First-principles data

V2PtGe (space group P4/mmm) was studied in DFT-r2SCAN, where its formation energy equals -0.50 eV per atom. Within N12, SnCo$_{4}$Sc$_{5}$ (space group P4/mmm) (remark: doubtful: it includes the strain energy of another functional's geometry) is found to have a formation energy of -0.42 eV per atom. Within DFT-PBEsol, RhRuTiB (space group F-43m) is found to have a formation energy of -0.37 eV per atom. Within DFT-HSE06, Pb$_{2}$AuNi (space group P-3m1) is found to have a formation energy of 0.00 eV per atom. CoYC$_{2}$ (space group Amm2) was studied in DFT-r2SCAN, where its formation energy equals -0.38 eV per atom. Within r²SCAN+rVV10, C26H38N4NiO4 (space group P-1) is found to have a formation energy of -0.17 eV per atom. Within DFT-r2SCAN, Zn4Ga2Al (space group R-3m) is found to have a formation energy of 0.09 eV per atom. Within HSE06+D3(BJ), C$_{2}$H$_{6}$Mg (space group P2$_{1}$/c) (remark: doubtful: it includes the strain energy of another functional's geometry) is found to have a formation energy of -0.12 eV per atom.